First-principles data

MgAg2SiTe4(001) surface in I-42m, top layer a half-occupied layer of Ag, then 2 Te, from the bulk band edges by r2SCAN+rVV10 → valence band maximum below the vacuum level 4.88 eV
monoclinic AsCdCs$_{2}$H in P2$_{1}$/m, (010) surface plane, thickness t = 6.7 Å by TASK → valence band maximum below the vacuum level 1.75 eV
triclinic O$_{2}$V in P$\bar{1}$, (010) surface plane, thickness t = 10.0 Å by HSE06 → valence band maximum below the vacuum level 6.37 eV
ilmenite-type AgO$_{3}$Sb, (0001) surface plane by r2SCAN+rVV10 → valence band maximum below the vacuum level 5.58 eV
orthorhombic AsBBaF$_{10}$ in Pnma, (001) surface plane, a half-occupied layer of F termination above 2 F, As, a half-occupied layer of F and 2 F, from the bulk band edges by r²SCAN → valence band maximum below the vacuum level 10.05 eV
ordered Rb0.5Li0.5F(110) surface in C2/c, No. 15, Li termination above F, from the bulk band edges by HSE06 → valence band maximum below the vacuum level 8.31 eV
Cs2Hg3SiTe6 in C2/c, (001) surface by r²SCAN → valence band maximum below the vacuum level 4.24 eV
monoclinic Br$_{2}$Ti in C2/m, two-dimensional structure, 2 monolayers by rVV10 → valence band maximum below the vacuum level 4.52 eV
triclinic WO3 in P-1, (100) surface, ending in half a plane of O over O and W, from the bulk band edges by r²SCAN → valence band maximum below the vacuum level 8.15 eV
monoclinic AgLaO$_{8}$W$_{2}$ in C2/m, (11$\bar{1}$) surface plane, O termination above O, from the bulk band edges by HSE06 → valence band maximum below the vacuum level 8.43 eV
orthorhombic N$_{3}$NbO$_{2}$Zr$_{2}$ in Cmcm, (110) surface plane by r²SCAN → valence band maximum below the vacuum level 5.78 eV
tetragonal In$_{2}$PSb in I$\bar{4}$2d, (001) surface plane, a half-occupied layer of In termination above SbP, from the bulk band edges by r2SCAN+rVV10 → valence band maximum below the vacuum level 4.67 eV
perovskite YTiO3 in Pnma, (001) surface, ending in 2 O over O, from the bulk band edges by r²SCAN → valence band maximum below the vacuum level 2.81 eV
monoclinic CrMg$_{5}$S$_{6}$ in C2/m, (131) surface plane, CrMg5S6 termination above CrMg5S6, from the bulk band edges by HSE06 → valence band maximum below the vacuum level 4.50 eV
orthorhombic AuBiNa$_{2}$ in Cmcm, (310) surface plane, Na termination above Bi, Na and 2 Au, from the bulk band edges by HSE06 → valence band maximum below the vacuum level 2.80 eV
orthorhombic PSY in Pnma, (001) surface plane, S termination above S and Y, from the bulk band edges by HSE06 → valence band maximum below the vacuum level 5.85 eV